Compound & Space group & System & Theory & Average κL at room temperature (HSE06 BTE, one element's mass modified) [W/m-K] & Largest eigenvalue of the κl tensor at room temperature (Peierls–Boltzmann equation, HSE06, mass of one species rescaled) [W/m-K] & HSE06 Boltzmann-transport lattice thermal conductivity κl along the poorest-conducting direction at room temperature after mass substitution on one element [W/m-K] & Lattice thermal conductivity anisotropy ratio κ_max/κ_min at room temperature (BTE, HSE06, one element's mass changed) & Mean lattice thermal conductivity κl at room temperature from HSE06 Boltzmann transport, with all elements monoisotopic and one assigned a different mass [W/m-K] & Average fractional linewidth Γ/ω at room temperature from the HSE06 phonon BTE with a fictitious mass for one atomic species [%] \\
\hline
delafossite copper scandium oxide & R-3m & temperature: 300, mass of: Cu, mass: 23.0 & Boltzmann equation in the hybrid HSE06, with Cu's mass set to 23 & 36.32 & 51.30 & 28.83 & 1.78 & 36.63 & 1.32 \\